Computed values

Formula & Space group & Functional & Result \\
\hline
Ga₃P₂Sb & I4̄m2 & DFT (PBEsol) & unit-cell volume (12 atoms) 272.2 Å³; volume per atom 22.68 Å³ \\
GeSi₅ & P3m1 & PET-MAD-S 1.6 (machine-learned potential) & unit-cell volume 123.3 Å³; number of atoms in the cell 6; volume per atom 20.55 Å³ \\
CsHg₄Bi₃ & P4/mmm & LAK & unit-cell volume 306.9 Å³; number of formula units Z 1 \\
MgIn₂SnAs₄ & I4̄2m & DFT (PBEsol) & unit-cell volume (16 atoms) 445.4 Å³ \\
Nb₃Al & P4/mmm & DFT (LDA) & unit-cell volume (4 atoms) 66.82 Å³ \\
GaSbSTe₂ & R3m & DFT (LDA) & unit-cell volume (hexagonal axes, 15 atoms) 387.3 Å³; volume per atom 25.82 Å³ \\
Mo₄S₂Te₃Se₃ & Pm & rVV10 & unit-cell volume 269.6 Å³; number of formula units Z 1; volume per atom 22.47 Å³ \\
Li₄MnFeO₆ & C2 & r2SCAN+U & unit-cell volume (24 atoms) 201.4 Å³ \\